First-principles data

- CuGeHf in Pnma, no. 62, (210) face: RPBE DFT (RPBE) adsorption energy for C* 2.47 eV
- hexagonal Ti(0001) deposited on perovskite YScO3(100): r2SCAN+rVV10 closest atomic contact across the interface 1.90 Å, interface dipole 2.24 eV
- K2PdSe2 in Immm, no. 71: r2SCAN+rVV10 and r2SCAN position of the strongest infrared absorption band 229 cm⁻¹, highest infrared intensity among the vibrational modes 196 km/mol, total infrared intensity 487 km/mol, highest polar LO phonon frequency 248 cm⁻¹
- hexagonal Dy(0001) deposited on hexagonal La(0001): r2SCAN+rVV10 interface separation energy 1.93 J/m^2, closest atomic contact across the interface 3.28 Å, contact potential V_c 0.0143 eV